| formula | space group | theory | result |
|---|---|---|---|
| MgSnO2 | R-3m | GGA-PBEsol | cell volume (hexagonal axes) 150.0 Å³; number of formula units Z 3; volume per atom 12.50 Å³ |
| MgNi4Zn5 | P4/mmm | r²SCAN | volume of the conventional unit cell 125.8 Å³; number of formula units Z 1; volume per atom 12.58 Å³ |
| NaEuCl4 | P-1 | r2SCAN+rVV10 | cell volume (Z = 2) 301.2 Å³ |
| Cu₂Co | I4/mmm | GGA-PBEsol | unit cell volume 65.98 Å³; number of formula units Z 2 |
| Sn₂AuCu₂ | P3m1 | HSE | cell volume (5 atoms) 94.05 Å³; volume per atom 18.81 Å³ |
| AcCsSSe | R3m | HSE | unit-cell volume (hexagonal axes, 12 atoms) 444.3 Å³; volume per atom 37.03 Å³ |
| caesium hexafluorosilicate | Fm-3m | HSE | unit cell volume (Z = 4) 726.9 Å³; volume per atom 20.19 Å³ |
| MnV2O4 | Fd-3m | rVV10 | cell volume 616.6 Å³; number of atoms in the cell 56 |
| Ti2CGe MAX phase | P63/mmc | rev-vdW-DF2 | unit cell volume 107.4 Å³; number of atoms in the cell 8 |
| MgGeAl₂In₂O₈ | Cm | HSE | cell volume V 318.8 Å³; number of atoms in the cell 28 |
| BeCaSi | P4/nmm | r²SCAN | unit cell volume (6 atoms) 109.0 Å³; volume per atom 18.16 Å³ |
| PbSnSr₆O₂ | Fm-3m | MS2 | unit cell volume 1101 Å³; number of atoms in the cell 40 |